Simulation summary

At the r²SCAN level, the cubic K2NaIrH6 (110) surface (Fm-3m) (11.3 Å thick) shows a surface electron affinity of 1.80 eV.

At the r²SCAN level, the orthorhombic YZr2F11 (100) surface (Ibam) (F (out of ZrF) termination above 2 F, Zr (out of ZrF) and 2 F, from the bulk band edges) shows a surface electron affinity of 4.60 eV.

According to HSE06, the monoclinic bismuth scandate (100) surface (C2/m) (O termination above Bi, from the bulk band edges) has a surface electron affinity of 2.24 eV.

At the r²SCAN level, the orthorhombic Bi3RuO7 (111) surface (C222_1) (O (out of Bi2O) termination above O, from the bulk band edges) shows a surface electron affinity of 4.99 eV.

At the HSE06+D3 level, a freestanding sheet of rhombohedral Cu2SnCl6 (R3) (layer number N = 1) shows a surface electron affinity of 4.51 eV.

At the r2SCAN-L level, the orthorhombic CsLi2Sb (100) surface (Pmmn) (19.1 Å thick) shows a surface electron affinity of 2.15 eV.

According to HSE06, the tetragonal lead zirconate (110) surface (I4/mcm) (O termination above Zr2O2, from the bulk band edges) has a surface electron affinity of 2.35 eV.

At the HSE06 level, the (10-14) surface of calcite-type ScBO3 (R-3c) (ending in O over ScBO, from the bulk band edges) shows a surface electron affinity of 2.13 eV.